Simulation summary

Ca8CuSn2 in C2/m by r2SCAN meta-GGA → N(EF) including spin-orbit coupling 0.48 per eV per atom
LaAg2Au4 in I4/mmm, #139 by r2SCAN meta-GGA → N(EF) including spin-orbit coupling 0.52 per eV per atom
Y4Pt5Zn in C2/m, #12 by r2SCAN meta-GGA → N(EF) including spin-orbit coupling 0.44 per eV per atom, cohesive energy including spin-orbit coupling 5.55 eV per atom
W4Cr3 in I4/mmm, #139 by r2SCAN meta-GGA → N(EF) including spin-orbit coupling 0.30 per eV per atom, cohesive energy including spin-orbit coupling 5.66 eV per atom
TaNbW6 in Cmmm, #65 by r2SCAN meta-GGA → N(EF) including spin-orbit coupling 0.34 per eV per atom, cohesive energy including spin-orbit coupling 7.50 eV per atom
IrInGa in Pnma by r2SCAN meta-GGA → N(EF) including spin-orbit coupling 0.28 per eV per atom
MnAu7 in Fm-3m, #225 by r2SCAN meta-GGA → N(EF) including spin-orbit coupling 0.36 per eV per atom
Tl3AmSe3 in P21/m, #11 by r²SCAN+rVV10 → N(EF) including spin-orbit coupling 0.42 per eV per atom
SrPdSnGe2 in I4mm, #107 by r2SCAN meta-GGA → N(EF) including spin-orbit coupling 0.34 per eV per atom
La6RuIr in R-3, #148 by r2SCAN meta-GGA → N(EF) including spin-orbit coupling 0.89 per eV per atom, cohesive energy including spin-orbit coupling 4.79 eV per atom
BaBiP in Cmcm by r²SCAN+rVV10 → N(EF) including spin-orbit coupling 0.42 per eV per atom
LaIrGe in P63/mmc, #194 by r2SCAN meta-GGA → N(EF) including spin-orbit coupling 0.81 per eV per atom